First-principles data

According to GW (G0W0 from PBEsol), Rb4SSe (P4/mmm, tetragonal) (on the lattice of K4SSe) has a calculated band gap of 3.56 eV.
At the r2SCAN level, AlGaP2 (R3m, rhombohedral) (remark: signs depend on the cell's orientation) shows a piezoelectric stress coefficient (e15) of 0.05 C/m², a piezoelectric stress coefficient (e22) of 0.06 C/m², a piezoelectric stress coefficient (e31) of 0.04 C/m² and a piezoelectric stress coefficient (e33) of -0.07 C/m².
At the r2SCAN+rVV10 level, C17H21BrO (P21) shows a volume of 9.0 Å³ per atom.
At the r2SCAN+U level, Ba2Cu7As6O24 (P-1, triclinic) shows a net moment of 0.03 μB per atom.
According to r2SCAN, Zn3Au2Ir (Cmmm, orthorhombic) has a states at the Fermi level of 0.24 per eV per atom.
At the r2SCAN level, Au3Sr3Ba (Cmcm, orthorhombic) shows a resistivity times mean free path along worst axis of 49.1 ×10⁻¹⁶ Ω m².
At the HSE06 level, AlIn2Sc2N5 (R-3m, rhombohedral) shows an energy of formation of -0.91 eV per atom.
At the PBEsol level, SnLi2N2 (P-3m1, trigonal) shows a mean electronic relative permittivity of 6.277, a long-wavelength refractive index (mean over directions) of 2.506 and a birefringence (extraordinary less ordinary index) of -0.301.